NO3Br (P2_12_12_1) / r2SCAN+rVV10 / CBM effective mass: 0.69 mₑ
15R-SiC, uniaxial [1-100] strain of +1.6%, laterally clamped / OFR2 / CBM effective mass: 0.35 mₑ; vs experiment: unstrained SiC (15R, R3m): electron mass = 1 m_e
Be2Zn2SeTe3 (Cm) / HSE06 / CBM effective mass: 0.22 mₑ
RbMgPuTe3 (P2_1/m) / r2SCAN+rVV10 / CBM effective mass: 9.40 mₑ
MgHgS2 (I-42d) / GAM / CBM effective mass: 0.22 mₑ
CaCu(CO3)2 (P-1) / r2SCAN / CBM effective mass: 19.00 mₑ
CaGeSe2 (Fd-3m) / LDA / CBM effective mass: 0.26 mₑ
K2AtCl (R-3m) / r2SCAN+rVV10 / CBM effective mass: 0.35 mₑ
CsSr2PuCl8 (Pmmm) / r2SCAN+rVV10 / CBM effective mass: 46.00 mₑ
CrAsO4 (Imma) / r2SCAN+U / CBM effective mass: 1.60 mₑ
Cs2Rb3InCl6 (C2/m) / r2SCAN+rVV10 / CBM effective mass: 0.87 mₑ
HfTeSe4 (C2/m), free-standing 2D crystal, 3-layer / HSE06+D3 (remark: doubtful) / CBM effective mass: 0.15 mₑ
Ti2SnO6 (P-31m) / TASK / CBM effective mass: 0.91 mₑ
VHBr4 (C2/c) / r2SCAN+U+rVV10 / CBM effective mass: 10.00 mₑ
C14H14I6Sn (Cc), under 3 GPa / LDA (remark: doubtful: the gap is so narrow that the bands may be inverted) / CBM effective mass: 0.28 mₑ
K5MnCl8 (Cmmm) / r2SCAN+U+rVV10 / CBM effective mass: 32.00 mₑ